DFT results

Crystal; Symmetry; Theory; ε_1 at 633 nm; Absorptive part ε_2 of the complex permittivity for 633 nm light
InTiSe2; R-3m; DFT-r2SCAN; -2.0; 8.9